According to r²SCAN, zinc-blende gallium arsenide in F4̄3m has a unit cell volume of 182.0 Å³, a number of atoms in the cell of 8 and a volume per atom of 22.75 Å³. At the GGA-PBEsol level, IrPtCu in C2/m shows a unit cell volume of 164.3 Å³ and a number of atoms in the cell of 12. According to r2SCAN+rVV10, MnCo4Al3 in Im-3m has a unit cell volume of 179.7 Å³ and a number of formula units Z of 2. According to r²SCAN, Ti₄GaC₂O in P6̄m2 has a unit cell volume (8 atoms) of 93.99 Å³ and a volume per atom of 11.75 Å³. At the r²SCAN level, Ti₃Ni₅Al₂ in P4/mmm shows a unit cell volume (Z = 1) of 127.8 Å³ and a volume per atom of 12.79 Å³. At the r2SCAN+U level, Cs₂FeF₅ in P4/mmm shows a unit cell volume (Z = 1) of 175.2 Å³. At the SevenNet-0 (machine-learned potential) level, WMoC2 in Pmm2 shows a unit cell volume of 42.19 Å³, a number of atoms in the cell of 4 and a volume per atom of 10.55 Å³. At the r²SCAN level, TaVO5 in Pmc21 shows a unit cell volume (Z = 2) of 215.6 Å³ and a volume per atom of 15.40 Å³. At the LDA level, InTlSe₂ in I4/mcm shows a unit cell volume (Z = 4) of 395.6 Å³. At the r2SCAN+rVV10 level, In₂TeSe₅ in P1 shows a unit cell volume of 1907 Å³ and a number of formula units Z of 8. According to HSE, Sn₃Pb₂Si₃ in Amm2 has a unit cell volume of 482.4 Å³, a number of formula units Z of 2 and a volume per atom of 30.15 Å³. According to GGA-PBEsol, InAlGa₂As₄ in I4̄ has a unit cell volume (16 atoms) of 383.4 Å³.